DFT results

DFT (r2SCAN) gives Ag2 Ba2 F2 Se1 Te1 in P4mm, tetragonal a 1D u_rms(Ag) at 0 K of 0.055 Å, a 1D u_rms(Ba) at 0 K of 0.039 Å, a 1D u_rms(Te) at 0 K of 0.041 Å, a 1D u_rms(Se) at 0 K of 0.047 Å and a 1D u_rms(F) at 0 K of 0.067 Å. DFT (PBEsol) predicts that Ru3 Zn1 in P-6m2, hexagonal ((10-10)-plane biaxial strain: +2%) has a lowest zone-center optical phonon frequency (negative if imaginary) of 86.19 1/cm.